Computed values

Calculations on TaVC2 in R-3m with PET-OMat-S (machine-learned potential) yield a unit cell volume (hexagonal axes) of 122.2 Å³ and a number of formula units Z of 3.
With hybrid DFT (HSE06), we obtain for Sn2Ge4SiC in Fmm2 a unit cell volume (32 atoms) of 698.2 Å³.
Calculations on PdPt5Ge3 in Amm2 with DFT-PBEsol yield a volume of the conventional unit cell (Z = 2) of 272.7 Å³.
Calculations on SrAl2Si2 in P-3m1 with PET-MAD-S 1.6 (machine-learned potential) yield a unit cell volume of 113.7 Å³, a number of atoms in the cell of 5 and a volume per atom of 22.73 Å³.
With hybrid DFT (HSE06), we obtain for NiRh3Al8 in Pm-3m a cell volume V (12 atoms) of 192.9 Å³.
Calculations on FeNb2O7 in P-1 with r²SCAN+U+rVV10 yield a unit-cell volume of 245.2 Å³ and a number of atoms in the cell of 20.
Calculations on SnO2 in Pbca with rigid-ion Morse (force field) (remark: doubtful: this method may have relaxed the cell to another structure than the given one) yield a unit cell volume (Z = 8) of 274.2 Å³.
With hybrid DFT (HSE06), we obtain for La2Co2O5 in Ima2 a conventional cell volume (Z = 4) of 491.0 Å³.
With vdW-DF2, we obtain for ZnSc3Ru2 in P4/mmm a unit cell volume (6 atoms) of 110.3 Å³.
With DFT-PBEsol, we obtain for Zr2NiGe in P21/m a unit cell volume of 139.6 Å³ and a number of formula units Z of 2.
With SCAN, we obtain for Al2BP3 in P3m1 a unit cell volume of 104.9 Å³ and a number of formula units Z of 1.
Calculations on LaFe2Al in R-3m with hybrid DFT (HSE06) (remark: doubtful) yield a unit cell volume (hexagonal axes) of 251.6 Å³ and a number of atoms in the cell of 12.
Calculations on SrZn13 in Fm-3c with DFT (r2SCAN) yield a cell volume of 1770 Å³ and a number of atoms in the cell of 112.
Calculations on WNiP in P-62m with MACE-MPA-0 (machine-learned potential) yield a unit cell volume (9 atoms) of 110.0 Å³ and a volume per atom of 12.23 Å³.
Calculations on LaCo in Cmcm with MACE-MPA-0 (machine-learned potential) yield a volume of the conventional unit cell (Z = 4) of 183.6 Å³.
Calculations on Heusler ZrRu2Sn with DFT-PBEsol yield a unit-cell volume (Z = 4) of 261.4 Å³.
With B3LYP, we obtain for honeycomb Na2IrO3 a unit cell volume of 277.7 Å³ and a number of atoms in the cell of 24.
With DFT (r2SCAN), we obtain for ZrVC2 in P4/mmm a cell volume V (4 atoms) of 44.45 Å³ and a volume per atom of 11.11 Å³.
With DFT (LDA), we obtain for AlB2-type VB2 in P6/mmm a unit cell volume of 22.61 Å³ and a number of atoms in the cell of 3.
Calculations on Nb in Im-3m with DFT (LDA) yield a cell volume V (2 atoms) of 34.04 Å³.
With DFT-PBEsol, we obtain for RhAl7 in P4/mmm a cell volume of 121.8 Å³, a number of atoms in the cell of 8 and a volume per atom of 15.22 Å³.
With revPBE+D3(BJ), we obtain for Ga2S3 in R-3c a volume of the unit cell (hexagonal axes, 30 atoms) of 534.5 Å³.
With DFT-PBEsol, we obtain for MoSn in P63mc a unit cell volume (Z = 4) of 176.5 Å³.
Calculations on SrMgZnN2 in P3m1 with HSEsol yield a unit cell volume (5 atoms) of 67.20 Å³ and a volume per atom of 13.44 Å³.